First-principles data

| Crystal | Symmetry | Case | Method | Remark | Result |
|---|---|---|---|---|---|
| Ba$_{2}$RhPtIn$_{4}$ | Amm2 | - | r²SCAN | - | 11 component of the elastic stiffness tensor in Voigt notation 88.8 GPa; 12 component of the elastic stiffness tensor in Voigt notation 59.7 GPa; 13 component of the elastic stiffness tensor in Voigt notation 29.6 GPa; 22 component of the elastic stiffness tensor in Voigt notation 102 GPa; 23 component of the elastic stiffness tensor in Voigt notation 34.1 GPa; 33 component of the elastic stiffness tensor in Voigt notation 46.8 GPa |
| Mg$_{2}$HgTe$_{3}$ | Cc | tellurium monovacancy (V$_{\mathrm{Te}}$), site at 0.37 0.09 0.12, multiplicity 4, Wyckoff letter a | r2SCAN+rVV10 with HSE06 band edges | further charges may be stable | (0/2+) transition level above the valence band 0.82 eV; (0/2+) transition level below the conduction band 1.25 eV |
| ScGaAu$_{2}$O$_{6}$ | P2/m | - | HSE06 | doubtful: it includes the strain energy of another functional's geometry | energy relative to the composition-weighted average of ScAuO$_{3}$ and GaAuO$_{3}$ in their Cmmm forms 14.04 meV atom⁻¹ |
| Ti$_{2}$FePtNi$_{4}$Pd$_{4}$ | P1 | - | PET-OMat-S (machine-learned potential) | - | lowest q = 0 optical phonon frequency ν$_{opt}$ (minus sign if imaginary) 79.69 1/cm |
| PtS | P6$_{2}$22 | (20$\bar{2}$3) surface | r²SCAN | - | γ$_{surf}$ 0.5 J m⁻² |
| Ni3Ge0.75Sn0.25 | Pm-3m | random alloy | r²SCAN | - | mean separation between nearest-neighbor nickel and germanium atoms 2.51 Å; mean separation between nearest-neighbor nickel and tin atoms 2.58 Å |
| Cs2TaCl6 | Fm-3m | - | r2SCAN + spin-orbit coupling | - | magnetocrystalline anisotropy energy per unit volume -2.93 MJ/m³; magnetocrystalline anisotropy energy -4.9 meV per magnetic atom |
| NaAg$_{2}$GaCl$_{6}$ | R3 | - | GGA-PBEsol | - | lowest q = 0 optical phonon frequency ν$_{opt}$ (minus sign if imaginary) 36.61 1/cm; mean clamped-ion dielectric constant 3.877; zero-frequency electronic refractive index (directional average) 1.969 |
| V$_{2}$AlC MAX phase | P6$_{3}$/mmc | dilute limit of Ta doping | r²SCAN | it replaces V | solution energy at the solubility limit 0.26 eV; volume change 4.4 Å³ per solute atom |
| Mg$_{0.745}$Pb$_{0.255}$S | Fm$\bar{3}$m | chemically disordered alloy | HSE06 | - | theoretical energy gap including spin-orbit interaction 2.20 eV |
| F-43m SiC(110) on P63mc BeO(11-20) | - | - | r2SCAN+rVV10 | - | work of interfacial separation 0.748 J m⁻²; shortest interatomic distance across the interface 1.68 Å; interfacial dipole 1.43 eV |
| C$_{15}$H$_{9}$BrN$_{2}$O$_{3}$S | P$\bar{1}$ | - | r2SCAN+rVV10 | - | energy above the ground-state hull 381 meV atom⁻¹; cohesive energy 5.19 eV atom⁻¹; mass density 1.84 g/cc |
| LiInO$_{2}$ | R$\bar{3}$m | - | PBEsol0 | - | theoretical lowest direct band-gap energy E$_{dir}$ 4.716 eV |
| Ag2BeSnSe4 | I-42m | - | r2SCAN+rVV10 | - | VBM-referenced center of mass of the occupied Se 4p partial DOS -3.24 eV |
| Y$_{3}$In$_{5}$S$_{12}$ | P2$_{1}$/m | - | r²SCAN | - | theoretical band gap 2.0 eV |
| TiZrNb2Si2 | I4mm | - | r²SCAN | - | lowest q = 0 optical phonon frequency ν$_{opt}$ (minus sign if imaginary) 139.1 1/cm |